r2SCAN+rVV10 predicts that SCl2 (P212121) has a specific heat at constant volume at 298 K of 0.656 J g⁻¹ K⁻¹.
r²SCAN predicts that Sr₂CuP₂O₈ (#12) has a specific heat at constant volume at 298 K of 0.523 J g⁻¹ K⁻¹.
r²SCAN predicts that MgCdS2 (P-4m2) has a specific heat at constant volume at 298 K of 0.448 J g⁻¹ K⁻¹.
r²SCAN predicts that Li2UO4 (Pnma) has a specific heat at constant volume at 298 K of 0.431 J g⁻¹ K⁻¹.